DFT results

C14H8Cl2N4O2 (C2/m) by r2SCAN+rVV10 shifted to the HSE06 gap => photon energy hν at the 1 per micron onset of direct absorption 4.88 eV, calculated excess of the optical onset over the energy gap 0.26 eV, photon energy hν at the 10 per micron onset of direct absorption 5.24 eV, direct absorption coefficient at 589 nm 0.00 per μm, theoretical maximum power conversion efficiency of a 0.5 μm thick solar cell from direct absorption 0.0 %
PaCmO4 (R-3m) by r2SCAN shifted to the HSE06 gap => photon energy hν at the 1 per micron onset of direct absorption 4.01 eV, calculated excess of the optical onset over the energy gap 0.05 eV, photon energy hν at the 10 per micron onset of direct absorption 4.94 eV, direct absorption coefficient at 589 nm 0.00 per μm, theoretical maximum power conversion efficiency of a 0.5 μm thick solar cell from direct absorption 0.0 %
AuRb5I4 (I4/mmm) by r2SCAN+rVV10 shifted to the HSE06 gap => photon energy hν at the 1 per micron onset of direct absorption 3.52 eV, calculated excess of the optical onset over the energy gap 0.00 eV, photon energy hν at the 10 per micron onset of direct absorption 4.27 eV, direct absorption coefficient at 589 nm 0.00 per μm, theoretical maximum power conversion efficiency of a 0.5 μm thick solar cell from direct absorption 1.2 %
Mn4(C2O4)(PO4)2·2H2O (P21/c) by r2SCAN+U+rVV10 shifted to the HSE06 gap => photon energy hν at the 1 per micron onset of direct absorption 4.32 eV, calculated excess of the optical onset over the energy gap 0.62 eV, photon energy hν at the 10 per micron onset of direct absorption 6.42 eV, direct absorption coefficient at 589 nm 0.00 per μm, theoretical maximum power conversion efficiency of a 0.5 μm thick solar cell from direct absorption 0.2 %
TiCa2GeO6 (P4/mmm) by r2SCAN shifted to the HSE06 gap => photon energy hν at the 1 per micron onset of direct absorption 4.75 eV, calculated excess of the optical onset over the energy gap 0.52 eV, photon energy hν at the 10 per micron onset of direct absorption 5.21 eV, direct absorption coefficient at 589 nm 0.00 per μm, theoretical maximum power conversion efficiency of a 0.5 μm thick solar cell from direct absorption 0.0 %
PbMoO6Se (P-1) by r2SCAN shifted to the HSE06 gap => photon energy hν at the 1 per micron onset of direct absorption 3.31 eV, calculated excess of the optical onset over the energy gap 0.18 eV, photon energy hν at the 10 per micron onset of direct absorption 3.78 eV, direct absorption coefficient at 589 nm 0.00 per μm, theoretical maximum power conversion efficiency of a 0.5 μm thick solar cell from direct absorption 2.0 %
Rb2Ca2UO6 (C2/m) by r2SCAN shifted to the HSE06 gap => photon energy hν at the 1 per micron onset of direct absorption 4.95 eV, calculated excess of the optical onset over the energy gap 0.74 eV, photon energy hν at the 10 per micron onset of direct absorption 5.22 eV, direct absorption coefficient at 589 nm 0.00 per μm, theoretical maximum power conversion efficiency of a 0.5 μm thick solar cell from direct absorption 0.0 %
PrRbSe2 (R-3m) by r2SCAN+rVV10 shifted to the HSE06 gap (remark: 4f levels left out) => photon energy hν at the 1 per micron onset of direct absorption 3.22 eV, calculated excess of the optical onset over the energy gap 0.57 eV, photon energy hν at the 10 per micron onset of direct absorption 3.33 eV, direct absorption coefficient at 589 nm 0.00 per μm, theoretical maximum power conversion efficiency of a 0.5 μm thick solar cell from direct absorption 2.1 %
C10H7ClN4O7 (P-1) by r2SCAN+rVV10 shifted to the HSE06 gap => photon energy hν at the 1 per micron onset of direct absorption 3.77 eV, calculated excess of the optical onset over the energy gap 0.05 eV, photon energy hν at the 10 per micron onset of direct absorption 3.77 eV, direct absorption coefficient at 589 nm 0.00 per μm, theoretical maximum power conversion efficiency of a 0.5 μm thick solar cell from direct absorption 0.3 %
NiCr2O4 (I41/amd) by r2SCAN+U shifted to the HSE06 gap => photon energy hν at the 1 per micron onset of direct absorption 3.39 eV, calculated excess of the optical onset over the energy gap 0.17 eV, photon energy hν at the 10 per micron onset of direct absorption 3.97 eV, direct absorption coefficient at 589 nm 0.00 per μm, theoretical maximum power conversion efficiency of a 0.5 μm thick solar cell from direct absorption 1.8 %
BiAgCaF6 (P42nm) by r2SCAN shifted to the HSE06 gap + spin-orbit coupling => photon energy hν at the 1 per micron onset of direct absorption 4.55 eV, calculated excess of the optical onset over the energy gap 0.04 eV, direct absorption coefficient at 589 nm 0.00 per μm, theoretical maximum power conversion efficiency of a 0.5 μm thick solar cell from direct absorption 0.0 %
BaSrS2 (R-3m) by r2SCAN+rVV10 shifted to the HSE06 gap => photon energy hν at the 1 per micron onset of direct absorption 3.52 eV, calculated excess of the optical onset over the energy gap 0.32 eV, photon energy hν at the 10 per micron onset of direct absorption 3.72 eV, direct absorption coefficient at 589 nm 0.00 per μm, theoretical maximum power conversion efficiency of a 0.5 μm thick solar cell from direct absorption 1.1 %
MnTl2CsBr5 (I4/mcm) by r2SCAN+U+rVV10 shifted to the HSE06 gap => photon energy hν at the 1 per micron onset of direct absorption 4.15 eV, calculated excess of the optical onset over the energy gap 0.17 eV, photon energy hν at the 10 per micron onset of direct absorption 4.48 eV, direct absorption coefficient at 589 nm 0.00 per μm, theoretical maximum power conversion efficiency of a 0.5 μm thick solar cell from direct absorption 0.0 %
ScTl4Cl7 (C2/m) by r2SCAN+rVV10 shifted to the HSE06 gap => photon energy hν at the 1 per micron onset of direct absorption 3.78 eV, calculated excess of the optical onset over the energy gap 0.14 eV, photon energy hν at the 10 per micron onset of direct absorption 4.69 eV, direct absorption coefficient at 589 nm 0.00 per μm, theoretical maximum power conversion efficiency of a 0.5 μm thick solar cell from direct absorption 0.4 %
BaCu2F8 (C2) by r2SCAN shifted to the HSE06 gap => photon energy hν at the 1 per micron onset of direct absorption 3.55 eV, calculated excess of the optical onset over the energy gap 0.13 eV, photon energy hν at the 10 per micron onset of direct absorption 3.55 eV, direct absorption coefficient at 589 nm 0.00 per μm, theoretical maximum power conversion efficiency of a 0.5 μm thick solar cell from direct absorption 1.0 %
PdBaF4 (Fddd) by r2SCAN shifted to the HSE06 gap => photon energy hν at the 1 per micron onset of direct absorption 3.63 eV, calculated excess of the optical onset over the energy gap 0.12 eV, photon energy hν at the 10 per micron onset of direct absorption 3.67 eV, direct absorption coefficient at 589 nm 0.00 per μm, theoretical maximum power conversion efficiency of a 0.5 μm thick solar cell from direct absorption 0.7 %
V4Cr2O13 (P21/c) by r2SCAN+U shifted to the HSE06 gap => photon energy hν at the 1 per micron onset of direct absorption 3.47 eV, calculated excess of the optical onset over the energy gap 0.06 eV, photon energy hν at the 10 per micron onset of direct absorption 3.79 eV, direct absorption coefficient at 589 nm 0.00 per μm, theoretical maximum power conversion efficiency of a 0.5 μm thick solar cell from direct absorption 1.3 %
ZnMg30SrO32 (P4/mmm) by r2SCAN shifted to the HSE06 gap => photon energy hν at the 1 per micron onset of direct absorption 6.45 eV, calculated excess of the optical onset over the energy gap 0.78 eV, photon energy hν at the 10 per micron onset of direct absorption 6.94 eV, direct absorption coefficient at 589 nm 0.00 per μm, theoretical maximum power conversion efficiency of a 0.5 μm thick solar cell from direct absorption 0.0 %
LiSn(CO3)(PO4) (P21/m) by r2SCAN shifted to the HSE06 gap => photon energy hν at the 1 per micron onset of direct absorption 6.32 eV, calculated excess of the optical onset over the energy gap 0.92 eV, photon energy hν at the 10 per micron onset of direct absorption 7.23 eV, direct absorption coefficient at 589 nm 0.00 per μm, theoretical maximum power conversion efficiency of a 0.5 μm thick solar cell from direct absorption 0.0 %
Na2SrC2O6 (R-3) by r2SCAN shifted to the HSE06 gap => photon energy hν at the 1 per micron onset of direct absorption 7.01 eV, calculated excess of the optical onset over the energy gap 0.88 eV, photon energy hν at the 10 per micron onset of direct absorption 8.16 eV, direct absorption coefficient at 589 nm 0.00 per μm, theoretical maximum power conversion efficiency of a 0.5 μm thick solar cell from direct absorption 0.0 %
Pd2CuF6 (P42/mnm) by r2SCAN shifted to the HSE06 gap => photon energy hν at the 1 per micron onset of direct absorption 3.75 eV, calculated excess of the optical onset over the energy gap 0.64 eV, photon energy hν at the 10 per micron onset of direct absorption 4.04 eV, direct absorption coefficient at 589 nm 0.00 per μm, theoretical maximum power conversion efficiency of a 0.5 μm thick solar cell from direct absorption 0.9 %
Pb3Si2B6O16 (P-1) by r2SCAN shifted to the HSE06 gap => photon energy hν at the 1 per micron onset of direct absorption 5.33 eV, calculated excess of the optical onset over the energy gap 0.03 eV, photon energy hν at the 10 per micron onset of direct absorption 5.84 eV, direct absorption coefficient at 589 nm 0.00 per μm, theoretical maximum power conversion efficiency of a 0.5 μm thick solar cell from direct absorption 0.0 %
C8H16N6NiO4 (P21/c) by r2SCAN+rVV10 shifted to the HSE06 gap => photon energy hν at the 1 per micron onset of direct absorption 5.14 eV, calculated excess of the optical onset over the energy gap 0.56 eV, photon energy hν at the 10 per micron onset of direct absorption 6.05 eV, direct absorption coefficient at 589 nm 0.00 per μm, theoretical maximum power conversion efficiency of a 0.5 μm thick solar cell from direct absorption 0.0 %
C32H24N2O8Rh2 (C2/m) by r2SCAN+rVV10 shifted to the HSE06 gap => photon energy hν at the 1 per micron onset of direct absorption 2.89 eV, calculated excess of the optical onset over the energy gap 0.00 eV, photon energy hν at the 10 per micron onset of direct absorption 2.89 eV, direct absorption coefficient at 589 nm 0.00 per μm, theoretical maximum power conversion efficiency of a 0.5 μm thick solar cell from direct absorption 5.2 %
MgK3Cs3F8 (R-3m) by r2SCAN shifted to the HSE06 gap => photon energy hν at the 1 per micron onset of direct absorption 6.91 eV, calculated excess of the optical onset over the energy gap 0.33 eV, photon energy hν at the 10 per micron onset of direct absorption 9.21 eV, direct absorption coefficient at 589 nm 0.00 per μm, theoretical maximum power conversion efficiency of a 0.5 μm thick solar cell from direct absorption 0.0 %
KGeNbO5 (C2/c) by r2SCAN shifted to the HSE06 gap => photon energy hν at the 1 per micron onset of direct absorption 4.71 eV, calculated excess of the optical onset over the energy gap 0.32 eV, photon energy hν at the 10 per micron onset of direct absorption 5.01 eV, direct absorption coefficient at 589 nm 0.00 per μm, theoretical maximum power conversion efficiency of a 0.5 μm thick solar cell from direct absorption 0.0 %
olivine-type Ca2SiSe4 by r2SCAN+rVV10 shifted to the HSE06 gap => photon energy hν at the 1 per micron onset of direct absorption 3.82 eV, calculated excess of the optical onset over the energy gap 0.36 eV, photon energy hν at the 10 per micron onset of direct absorption 4.21 eV, direct absorption coefficient at 589 nm 0.00 per μm, theoretical maximum power conversion efficiency of a 0.5 μm thick solar cell from direct absorption 0.4 %
TlLiNaBr3 (P21/m) by r2SCAN+rVV10 shifted to the HSE06 gap => photon energy hν at the 1 per micron onset of direct absorption 4.52 eV, calculated excess of the optical onset over the energy gap 0.05 eV, photon energy hν at the 10 per micron onset of direct absorption 5.18 eV, direct absorption coefficient at 589 nm 0.00 per μm, theoretical maximum power conversion efficiency of a 0.5 μm thick solar cell from direct absorption 0.0 %
NaCrP2S7 (C2) by r2SCAN shifted to the HSE06 gap => photon energy hν at the 1 per micron onset of direct absorption 3.09 eV, calculated excess of the optical onset over the energy gap 0.06 eV, photon energy hν at the 10 per micron onset of direct absorption 3.46 eV, direct absorption coefficient at 589 nm 0.00 per μm, theoretical maximum power conversion efficiency of a 0.5 μm thick solar cell from direct absorption 3.5 %
CaTc2O8 (P-3m1) by r2SCAN+rVV10 shifted to the HSE06 gap => photon energy hν at the 1 per micron onset of direct absorption 4.61 eV, calculated excess of the optical onset over the energy gap 0.06 eV, photon energy hν at the 10 per micron onset of direct absorption 4.70 eV, direct absorption coefficient at 589 nm 0.00 per μm, theoretical maximum power conversion efficiency of a 0.5 μm thick solar cell from direct absorption 0.0 %
LiKTe (P4/nmm) by r2SCAN+rVV10 shifted to the HSE06 gap => photon energy hν at the 1 per micron onset of direct absorption 3.41 eV, calculated excess of the optical onset over the energy gap 0.05 eV, photon energy hν at the 10 per micron onset of direct absorption 3.99 eV, direct absorption coefficient at 589 nm 0.00 per μm, theoretical maximum power conversion efficiency of a 0.5 μm thick solar cell from direct absorption 1.6 %
KAgThCl6 (P-31c) by r2SCAN+rVV10 shifted to the HSE06 gap => photon energy hν at the 1 per micron onset of direct absorption 5.33 eV, calculated excess of the optical onset over the energy gap 0.03 eV, photon energy hν at the 10 per micron onset of direct absorption 5.51 eV, direct absorption coefficient at 589 nm 0.00 per μm, theoretical maximum power conversion efficiency of a 0.5 μm thick solar cell from direct absorption 0.0 %